Simulation summary

Calculations on InLiSe<sub>2</sub> [R-3m] with G₀W₀@r2SCAN yield a theoretical E<sub>g</sub>,dir − E<sub>g</sub> (G0W0, no excitonic effects) of 0.28 eV.